Simulation summary

Formula & Space group & lab value & Functional & Remark & Enthalpy of formation [eV/atom] \\
\hline
CsFeSe$_2$ (cesium iron selenide) & I-4m2 & - & r²SCAN+rVV10 & - & -0.9 \\
Hg$_3$HfCl$_6$ (mercury hafnium chloride) & P-1 & - & HSE06+D3 & - & -1.3 \\
K$_2$Pd$_3$S$_4$ (potassium palladium sulfide) & Fddd & - & r²SCAN & - & -0.8 \\
ZrPt$_2$Si$_2$ (zirconium platinum silicide) & I4/mmm & - & r²SCAN & doubtful: it includes the strain energy of another functional's geometry & -0.9 \\
NaAg$_2$SbCl$_6$ & R-3 & - & r²SCAN+rVV10 & - & -1.1 \\
Sc$_3$MgRu$_2$ intermetallic & P4/mmm & - & r²SCAN & - & -0.5 \\
Na$_2$AgHgF$_6$ (sodium silver mercury fluoride) & P2$_1$/c & - & r²SCAN & - & -2.0 \\
MgGa2 & Pnma & MgGa2 (phase not stated): formation enthalpy = -34.2 kJ/mol (referred to solid Mg and solid Ga) & r²SCAN & - & -0.1 \\
SnOF2 & Imma & - & rev-vdW-DF2 & - & -2.1 \\
AlB3P4 & P-43m & - & GGA-PBEsol & - & -0.2 \\
ZnCoTe$_2$ (zinc cobalt telluride) & Pmmm & - & GGA-PBE & doubtful: it includes the strain energy of another functional's geometry & 0.2 \\
CsCl-type CaPd & Pm-3m & - & GGA-PBE & - & -0.7 \\
Ba$_3$Dy$_4$O$_9$ (barium dysprosium oxide) & R3 & - & r²SCAN & - & -3.5 \\
Ti$_4$MoB$_2$ (titanium molybdenum boride) & Cmmm & - & r²SCAN & - & -0.5 \\
NaZr$_2$H$_3$O$_3$ & R3m & - & r²SCAN+rVV10 & - & -2.0 \\
Ag2HgO2 & I41/a & - & r²SCAN & - & -0.2 \\